| Formula | Space group | System | Functional | Remark | Result |
|---|---|---|---|---|---|
| cubic CoPt₇ | Fm3̄m, no. 225 | +2% biaxial strain in the (001) plane, other dimensions held | r2SCAN meta-GGA | doubtful | net spin moment 0.56 Bohr magnetons per atom |
| triclinic MgGaAlTe₃Se | P1, no. 1 | - | r2SCAN+rVV10 and r2SCAN | - | Fröhlich polaron constant α of conduction electrons 0.542; electron polaron binding energy 17 meV; conduction-band polaron mass 0.42 m_0; average LO phonon energy 31 meV |
| monoclinic P₄S₆ | P2₁/m, no. 11 | - | r2SCAN+rVV10 | - | G 7.2 GPa; Young's modulus E 18.1 GPa; Poisson's ratio ν 0.26; ρ_calc 2.23 g/cc; inverse volume compressibility 12.2 GPa; universal elastic anisotropy index 0.92 |
| monoclinic AlRuO₄ | P2₁/c, no. 14 | - | r2SCAN meta-GGA | - | root mean square displacement (RMSD) of O along the crystallographic a axis at 298 K 0.065 Å; square root of the b-axis mean-square displacement of O at 298 K 0.067 Å; 298 K rms displacement ⟨u_c²⟩^(1/2) of oxygen atoms 0.065 Å |
| RbNaZn2Sb2 | P-3m1 | - | r2SCAN+rVV10 | - | G 22.1 GPa; Young's modulus E 53.4 GPa; Poisson's ratio ν 0.21; ρ_calc 4.65 g/cc; inverse volume compressibility 24.2 GPa; universal elastic anisotropy index 2.1 |
| amorphous Fe50Ni33P17 | - | - | r2SCAN meta-GGA | a learned potential made the glass | harmonic vibrational heat capacity per unit mass at 500 K 0.458 J g⁻¹ K⁻¹; harmonic vibrational heat capacity per unit mass at 600 K 0.463 J g⁻¹ K⁻¹ |
| AgSnGaF6 | P3 | +3% biaxial strain in the (0001) plane | DFT (PBEsol) | - | computed minimum vertical band gap 3.510 eV |
| junction between KTaO₃ and Pb₀.₅Ca₀.₅SnO₃, coherently strained to (001)-oriented Sr₀.₅Pb₀.₅SnO₃ | - | - | a dielectric-dependent hybrid + SOC | this method failed a lab check: barrier for electrons | conduction band step from KTaO3 to Pb0.5Ca0.5SnO3 0.187 eV |